1. Ba3Mg3Zn8 [Immm]: r2SCAN Drude plasma energy ħΩ_p 3.02 eV, rms electron group velocity at EF 4.37 ×10⁵ m/s, interconnect figure of merit ρλ 26.1 ×10⁻¹⁶ Ω m², lowest free-carrier plasma energy 2.49 eV, largest principal plasma frequency 3.66 eV, product of bulk resistivity and mean free path (ρ0λ) along the optimal axis 18.6 ×10⁻¹⁶ Ω m²